First-principles data

Al2CaSe4 (space group I-4, #82)
functional: PBE
total magnetic moment: 0.00 μB/formula unit

MnNi6Co (space group Amm2)
functional: PBEsol
remark: another spin order may be lower
total magnetic moment: 8.37 μB/formula unit

Al2O8V3 (space group P43212, #96)
functional: r2SCAN
total magnetic moment: 0.00 μB/formula unit

As3Fe2Ti4 (space group Amm2, #38)
functional: HSE06
remark: other calculations of this phase find no net moment
total magnetic moment: 5.03 μB/formula unit